DFT results

OsO2 on GaN(0001) by r²SCAN → interface energy -1.48 J/m²